Ti2PSn [P63/mmc, hexagonal] was studied in PBEsol, where its unit-cell volume equals 140.1 Å³ and its number of atoms in the cell equals 8.

Within r2SCAN+rVV10, GaAcF6 [R-3, rhombohedral] is found to have a unit-cell volume (hexagonal axes, Z = 3) of 294.2 Å³ and a volume per atom of 12.26 Å³.

Within PBE, Hg4ZnS5 [F222, orthorhombic] is found to have a unit-cell volume of 1021 Å³, a number of atoms in the cell of 40 and a volume per atom of 25.51 Å³.

Zn4S2SeTe [P3m1, trigonal] was studied in Stillinger-Weber (force field), where its unit-cell volume equals 183.3 Å³ and its number of atoms in the cell equals 8.

In3Mg [Pm-3m, cubic] was studied in PET-OMat-S (machine-learned potential), where its unit-cell volume (4 atoms) equals 101.1 Å³.

MgBa2H6 [P-3m1, trigonal] was studied in PBEsol+D3(BJ), where its unit-cell volume equals 118.3 Å³ and its number of formula units Z equals 1.

Within PBEsol, Ag2Cu2Al [R3m] is found to have a unit-cell volume (hexagonal axes, 15 atoms) of 215.9 Å³.

Al3CrO6 [R3, rhombohedral] was studied in PBE, where its unit-cell volume (hexagonal axes) equals 272.9 Å³ and its number of atoms in the cell equals 30.

BeSiP2 [Pna21] was studied in r2SCAN, where its unit-cell volume (16 atoms) equals 267.2 Å³.

Within r2SCAN, Ga3AlSe4Te2 [Cm, monoclinic] is found to have a unit-cell volume of 558.3 Å³ and a number of formula units Z of 2.

SnGaTi6 [Pm-3, cubic] was studied in r2SCAN, where its unit-cell volume equals 139.8 Å³, its number of atoms in the cell equals 8 and its volume per atom equals 17.47 Å³.

Within PBEsol, Mn4Ta2GeSi [P4/mmm, tetragonal] is found to have a unit-cell volume of 101.2 Å³, a number of formula units Z of 1 and a volume per atom of 12.65 Å³.

Within r2SCAN, TiCuSe2 [R3m, rhombohedral] is found to have a unit-cell volume (hexagonal axes, 12 atoms) of 234.0 Å³.

Within r2SCAN+rVV10, NaIn2As2 [C2/m] is found to have a unit-cell volume (10 atoms) of 254.3 Å³ and a volume per atom of 25.43 Å³.

Within r2SCAN, BiSrRbF6 [P-6, hexagonal] is found to have a unit-cell volume (Z = 1) of 138.2 Å³.

ZnTi3O [P4/mbm, tetragonal] was studied in r2SCAN, where its unit-cell volume equals 135.7 Å³, its number of atoms in the cell equals 10 and its volume per atom equals 13.57 Å³.

Cr2B3 [Cmcm, orthorhombic] was studied in r2SCAN, where its unit-cell volume (20 atoms) equals 161.0 Å³.

Within r2SCAN, NbAg3S4 [Pmn21, orthorhombic] is found to have a unit-cell volume (16 atoms) of 374.6 Å³.

SnSiO4 [P2, monoclinic] was studied in rigid-ion Morse (force field), where its unit-cell volume (18 atoms) equals 265.7 Å³ and its volume per atom equals 14.76 Å³.

AuCuLu [Imm2, orthorhombic] was studied in r2SCAN, where its unit-cell volume (12 atoms) equals 223.8 Å³.

Within r2SCAN+rVV10, AlNi2Mg [P4/mmm, tetragonal] is found to have a unit-cell volume of 50.53 Å³ and a number of formula units Z of 1.

Cr2Ba2RbF11 [I4/mmm, tetragonal] was studied in r2SCAN+U, where its unit-cell volume (32 atoms) equals 536.0 Å³.

Within SevenNet-l3i5+D3(BJ) (machine-learned potential), C13H10N4O5 [C2, monoclinic] is found to have a unit-cell volume of 613.4 Å³ and a number of formula units Z of 2.

ZrHf3O8 [P-42m, tetragonal] was studied in r2SCAN, where its unit-cell volume equals 132.2 Å³ and its number of formula units Z equals 1.